Simulation summary

DFT-r2SCAN run on CrCo5 (space group P-62m) (remark: doubtful) finished: formation energy = 0.11 eV per atom
TM run on Sn3S5Se (space group P3m1, #156) (remark: doubtful: it includes the strain energy of another functional's geometry) finished: formation energy = -0.28 eV per atom